Reported measurements

Fe2TeO6 (tetragonal, for Fe) | measured | ordered moment 4.2 μB
Mn (I-43m, α, site II, low temperature, for Mn) | measured | ordered moment 1.7 μB
FeGe (C2/m, monoclinic (CoGe type), 4i site, for Fe, 20 K) | measured | ordered moment 1.85 μB
CrCl2 (distorted TiO2 (rutile) type, for Cr) | measured | ordered moment 3.86 μB
Co2MnGe (spin moment, for Co) | measured | ordered moment 0.75 μB
TbCo4B (1a site, for Tb, 4.5 K) | measured | ordered moment 8.1 μB
Y2Fe14B (4e site, for Fe, 4.2 K) | measured | ordered moment 2.15 μB